Computed values

Crystal & Symmetry & Functional & Result \\
\hline
GaCoCuO$_4$ & Imma & r²SCAN+U & main component V$_{zz}$ of the EFG tensor at Cu -1.69 ×10²¹ V/m²; EFG asymmetry parameter η at the Cu site 0.20; magnitude of the Cu quadrupole coupling constant 8.97 MHz; highest-frequency Cu NQR line 4.51 MHz; main component V$_{zz}$ of the EFG tensor at Co -3.31 ×10²¹ V/m²; EFG asymmetry parameter η at the Co site 0.01 \\
CeTl$_2$Sb$_2$Se$_6$ & C2/m & r²SCAN+rVV10 & main component V$_{zz}$ of the EFG tensor at Tl -6.85 ×10²¹ V/m²; EFG asymmetry parameter η at the Tl site 0.20; main component V$_{zz}$ of the EFG tensor at Sb -2.52 ×10²¹ V/m²; EFG asymmetry parameter η at the Sb site 0.04; magnitude of the Sb quadrupole coupling constant 33.1 MHz; highest-frequency Sb NQR line 9.92 MHz \\
GaRu$_4$Ti$_3$ & R$\bar{3}$m & r²SCAN & main component V$_{zz}$ of the EFG tensor at Ga -0.05 ×10²¹ V/m²; EFG asymmetry parameter η at the Ga site 0.00; magnitude of the Ga quadrupole coupling constant 0.197 MHz; highest-frequency Ga NQR line 0.099 MHz \\
Np$_2$LiNa$_3$Se$_6$ & C2/m & r²SCAN+rVV10 & main component V$_{zz}$ of the EFG tensor at Li 0.015 ×10²¹ V/m²; EFG asymmetry parameter η at the Li site 0.11; magnitude of the Li quadrupole coupling constant 0.014 MHz; highest-frequency Li NQR line 0.007 MHz \\
TaZrBiO$_6$ & P$\bar{3}$1c & r²SCAN & main component V$_{zz}$ of the EFG tensor at Bi -3.85 ×10²¹ V/m²; EFG asymmetry parameter η at the Bi site 0.00; magnitude of the Bi quadrupole coupling constant 39.3 MHz; highest-frequency Bi NQR line 6.55 MHz; main component V$_{zz}$ of the EFG tensor at Zr 6.04 ×10²¹ V/m²; EFG asymmetry parameter η at the Zr site 0.00 \\
InNaFr$_2$As$_2$ & Ibam & r²SCAN+rVV10 & main component V$_{zz}$ of the EFG tensor at Fr -8.41 ×10²¹ V/m²; EFG asymmetry parameter η at the Fr site 0.10; main component V$_{zz}$ of the EFG tensor at Na 0.96 ×10²¹ V/m²; EFG asymmetry parameter η at the Na site 0.15; magnitude of the Na quadrupole coupling constant 2.41 MHz; highest-frequency Na NQR line 1.21 MHz \\
CaNi5Ge3 & P4/mbm & r²SCAN & main component V$_{zz}$ of the EFG tensor at Ca -1.24 ×10²¹ V/m²; EFG asymmetry parameter η at the Ca site 0.14; magnitude of the Ca quadrupole coupling constant 1.22 MHz; highest-frequency Ca NQR line 0.261 MHz \\
VTa$_2$Sr$_3$O$_9$ & P$\bar{3}$m1 & r²SCAN+U & main component V$_{zz}$ of the EFG tensor at Ta 2.18 ×10²¹ V/m²; EFG asymmetry parameter η at the Ta site 0.04; magnitude of the Ta quadrupole coupling constant 167 MHz; highest-frequency Ta NQR line 35.8 MHz; main component V$_{zz}$ of the EFG tensor at V 0.127 ×10²¹ V/m²; EFG asymmetry parameter η at the V site 0.55 \\
SnSc$_2$S & R3m & r²SCAN & main component V$_{zz}$ of the EFG tensor at Sn -30.0 ×10²¹ V/m²; EFG asymmetry parameter η at the Sn site 0.00; main component V$_{zz}$ of the EFG tensor at S 0.39 ×10²¹ V/m²; EFG asymmetry parameter η at the S site 0.00; magnitude of the S quadrupole coupling constant 0.659 MHz; highest-frequency S NQR line 0.330 MHz \\
NiYbGe$_2$ & Immm & r²SCAN & main component V$_{zz}$ of the EFG tensor at Ni -3.36 ×10²¹ V/m²; EFG asymmetry parameter η at the Ni site 0.33; magnitude of the Ni quadrupole coupling constant 13.2 MHz; highest-frequency Ni NQR line 6.69 MHz \\
VSnSb & Fddd & r²SCAN & main component V$_{zz}$ of the EFG tensor at V -2.85 ×10²¹ V/m²; EFG asymmetry parameter η at the V site 0.79; magnitude of the V quadrupole coupling constant 3.58 MHz; highest-frequency V NQR line 0.715 MHz; main component V$_{zz}$ of the EFG tensor at Sn -21.2 ×10²¹ V/m²; EFG asymmetry parameter η at the Sn site 0.23 \\
Zn$_4$Ag$_3$Sc$_2$ & P$\bar{3}$m1 & r²SCAN & main component V$_{zz}$ of the EFG tensor at Sc -0.12 ×10²¹ V/m²; EFG asymmetry parameter η at the Sc site 0.00; magnitude of the Sc quadrupole coupling constant 0.635 MHz; highest-frequency Sc NQR line 0.136 MHz \\